## InHgSI (space group P3m1, No. 156)
r²SCAN+rVV10 shifted to the HSE06 gap results
calculated onset above band gap: 0.07 eV
onset of direct absorption at 10 per μm: 3.04 eV
direct absorption at 589 nm: 3.4 per μm
efficiency of an ideal solar cell 0.5 μm thick by direct absorption: 28.2 %

## Ti4PtS8(20-1) slab (space group C2/m, No. 12), a half-occupied layer of Pt termination above 3 S
r2SCAN results
work function: 5.57 eV

## Ag2TeCl6 (space group R-3, No. 148), -0.5% (11-20) biaxial strain
r²SCAN+D3(BJ) results
energy relative to the unstrained cell: 0.201 meV/atom
mean in-plane stress, positive in tension: -0.138 GPa

## PbAgNaCl4 (space group Imma, No. 74)
r²SCAN+rVV10 results
mean electron mass: 0.68 electron masses

## P4/nmm PrSF(001) on F-43m CdSe(100)
r²SCAN+rVV10 results
work of separation: 0.307 J/m²
shortest distance across: 2.77 Å
interface dipole: -0.481 eV

## MnAs(10-10) on BaCu2O2(001)
r²SCAN+rVV10 results
remark: this method failed a lab check: work of separation
work of separation: 0.99 J/m²

## CsNiSe2O8 (space group R-3, No. 148)
HSE06 results
calculated least direct gap: 2.31 eV

## CuNiLa (space group Pmma, No. 51)
r2SCAN results
states at the Fermi level per eV per atom of its element (La 5d): 0.92
states at the Fermi level per eV per atom of its element (La 4f): 0.077
states at the Fermi level per eV per atom of its element (Ni 3d): 0.45
states at the Fermi level per eV per atom of its element (Cu 3d): 0.084

## Zn2Sr2O2TeSe (space group P3m1, No. 156), conduction electrons
HSE06+SOC results
Seebeck coefficient at 900 K (doping 1e+18 per cm³): -470 μV/K
Seebeck coefficient at 900 K (doping 1e+19 per cm³): -276 μV/K
Seebeck coefficient at 900 K (doping 1e+20 per cm³): -106 μV/K

## Ni2Se3(0001) slab (space group P-31c, No. 163)
r²SCAN+rVV10 results
surface energy: 0.63 J/m²

## Zn3IrSr4 (space group Pmm2, No. 25)
r2SCAN results
reflectance (450 nm): 48 %
reflectance (550 nm): 53 %
reflectance (633 nm): 54 %
reflectance (650 nm): 55 %

## Ac4O4Se3 (space group Amm2, No. 38)
r²SCAN shifted to the HSE06 gap results
refractive index at 589 nm (along a): 4.11
refractive index at 589 nm (along b): 2.28
refractive index at 589 nm (along c): 2.23